Task: estimate the r2SCAN+DMFT at 600 K with a fixed double counting result for Fe2Rh in No. 51.
Answer: smaller of the magnetic-ion shares of the valence and conduction band edge states in DMFT, taken as 0 when no gap exists or a wide band sets it 0.00 % and average long-lived magnetic moment of the Fe atoms from DMFT 2.41 μ_B

Task: estimate the PBEsol+DMFT at 600 K with a fixed double counting result for Fe8Ge in No. 139.
Answer: smaller of the magnetic-ion shares of the valence and conduction band edge states in DMFT, taken as 0 when no gap exists or a wide band sets it 0.00 %

Q: What does PBEsol+DMFT at 600 K give for SnVO4 in No. 65 (double counting: following, kelvin: 600)?
A: The smaller of the magnetic-ion shares of the valence and conduction band edge states in DMFT, taken as 0 when no gap exists or a wide band sets it is 85 %.

Task: estimate the PBEsol+DMFT at 600 K with a fixed double counting result for ordered FeGe0.2Si0.8 in No. 19.
Answer: smaller of the magnetic-ion shares of the valence and conduction band edge states in DMFT, taken as 0 when no gap exists or a wide band sets it 0.00 %

Task: estimate the r2SCAN+DMFT at 600 K with a fixed double counting result for MoCr3C2 in No. 164 (double counting: fixed, bands: r2scan, kelvin: 600).
Answer: smaller of the magnetic-ion shares of the valence and conduction band edge states in DMFT, taken as 0 when no gap exists or a wide band sets it 0.00 %

Task: estimate the r2SCAN+DMFT at 600 K with a fixed double counting result for Co12Rh13H7 in No. 166 (double counting: fixed, bands: r2scan, kelvin: 600).
Answer: smaller of the magnetic-ion shares of the valence and conduction band edge states in DMFT, taken as 0 when no gap exists or a wide band sets it 0.00 %

Task: estimate the PBEsol+DMFT at 600 K with a fixed double counting result for NbVSe6 in No. 11 (double counting: fixed, bands: pbesol, kelvin: 600).
Answer: smaller of the magnetic-ion shares of the valence and conduction band edge states in DMFT, taken as 0 when no gap exists or a wide band sets it 0.00 %

Q: What does r2SCAN+DMFT at 600 K with a fixed double counting give for Sr2HfVC2N2 in No. 194 (double counting: fixed, bands: r2scan, kelvin: 600)?
A: The smaller of the magnetic-ion shares of the valence and conduction band edge states in DMFT, taken as 0 when no gap exists or a wide band sets it is 0.00 %.

Q: What does r2SCAN+DMFT at 600 K with U = 5.9 eV, J = 0.75 eV and a fixed double counting give for BaCoZnAs2 in No. 119 (u: 5.9, j: 0.75, double counting: fixed, bands: r2scan, kelvin: 600)?
A: The smaller of the magnetic-ion shares of the valence and conduction band edge states in DMFT, taken as 0 when no gap exists or a wide band sets it is 0.00 %.

Q: What does PBEsol+DMFT at 600 K give for Sr7V8O24 in No. 221 (double counting: following, bands: pbesol, kelvin: 600)?
A: The smaller of the magnetic-ion shares of the valence and conduction band edge states in DMFT, taken as 0 when no gap exists or a wide band sets it is 0.00 % and the Z_DMFT is 0.69.

Q: What does PBEsol+DMFT at 600 K with a fixed double counting give for NbMnAs in No. 62 (double counting: fixed, bands: pbesol, kelvin: 600)?
A: The smaller of the magnetic-ion shares of the valence and conduction band edge states in DMFT, taken as 0 when no gap exists or a wide band sets it is 0.00 %.

Task: estimate the PBEsol+DMFT at 600 K with a fixed double counting result for Co3Ga2 in I4/mmm (double counting: fixed, bands: pbesol, kelvin: 600).
Answer: smaller of the magnetic-ion shares of the valence and conduction band edge states in DMFT, taken as 0 when no gap exists or a wide band sets it 0.00 %

Task: estimate the PBEsol+DMFT at 600 K result for BaSrRuNbO6 in No. 70 (double counting: following, bands: pbesol, kelvin: 600).
Answer: smaller of the magnetic-ion shares of the valence and conduction band edge states in DMFT, taken as 0 when no gap exists or a wide band sets it 0.00 %

Task: estimate the r2SCAN+DMFT at 600 K with a fixed double counting result for Pd2Pt2In in No. 15.
Answer: smaller of the magnetic-ion shares of the valence and conduction band edge states in DMFT, taken as 0 when no gap exists or a wide band sets it 0.00 %

Q: What does r2SCAN+DMFT at 600 K with J = 0.1 eV give for cubic perovskite BaMoO3 (j: 0.1, double counting: following, bands: r2scan, kelvin: 600)?
A: The smaller of the magnetic-ion shares of the valence and conduction band edge states in DMFT, taken as 0 when no gap exists or a wide band sets it is 0.00 %.

Q: What does PBEsol+DMFT at 600 K with a fixed double counting give for V2RuRhAs2 in No. 115 (double counting: fixed, bands: pbesol, kelvin: 600)?
A: The smaller of the magnetic-ion shares of the valence and conduction band edge states in DMFT, taken as 0 when no gap exists or a wide band sets it is 0.00 %.

Q: What does r2SCAN+DMFT at 600 K give for MnTi2N2 in No. 129 (double counting: following, bands: r2scan, kelvin: 600)?
A: The smaller of the magnetic-ion shares of the valence and conduction band edge states in DMFT, taken as 0 when no gap exists or a wide band sets it is 0.00 %.

Q: What does r2SCAN+DMFT at 600 K with a fixed double counting give for Ba5Fe8Ru2As10 in No. 87 (double counting: fixed, bands: r2scan, kelvin: 600)?
A: The smaller of the magnetic-ion shares of the valence and conduction band edge states in DMFT, taken as 0 when no gap exists or a wide band sets it is 0.00 %.

Task: estimate the r2SCAN+DMFT at 600 K result for Cs2V3O8 in No. 100.
Answer: smaller of the magnetic-ion shares of the valence and conduction band edge states in DMFT, taken as 0 when no gap exists or a wide band sets it 13 %

Task: estimate the PBEsol+DMFT at 600 K result for Mn3Sn(PO4)4 in No. 6.
Answer: smaller of the magnetic-ion shares of the valence and conduction band edge states in DMFT, taken as 0 when no gap exists or a wide band sets it 44 %

Q: What does PBEsol+DMFT at 600 K with a fixed double counting give for Ni2Pd2Au in I4/mmm (double counting: fixed, kelvin: 600)?
A: The smaller of the magnetic-ion shares of the valence and conduction band edge states in DMFT, taken as 0 when no gap exists or a wide band sets it is 0.00 %.

Q: What does PBEsol+DMFT at 600 K give for Lu4TiN5 in No. 87 (double counting: following, bands: pbesol, kelvin: 600)?
A: The smaller of the magnetic-ion shares of the valence and conduction band edge states in DMFT, taken as 0 when no gap exists or a wide band sets it is 0.00 %.

Q: What does r2SCAN+DMFT at 600 K with a fixed double counting give for Fe5Al4 in No. 139?
A: The smaller of the magnetic-ion shares of the valence and conduction band edge states in DMFT, taken as 0 when no gap exists or a wide band sets it is 0.00 %.

Q: What does r2SCAN+DMFT at 600 K with J = 0 eV and a fixed double counting give for Ti2NbSi in No. 63 (j: 0.0, double counting: fixed, bands: r2scan, kelvin: 600)?
A: The smaller of the magnetic-ion shares of the valence and conduction band edge states in DMFT, taken as 0 when no gap exists or a wide band sets it is 0.00 %.